DFT results

* ZrV$_{3}$CN$_{3}$ (Amm2): PBEsol volume of the conventional unit cell (16 atoms) 151.7 Å³